hexagonal AcAuZn in No. 194 by r2SCAN → average Bader charge of Ac 1.68 e, average Bader charge of Au -1.46 e, average Bader charge of Zn -0.22 e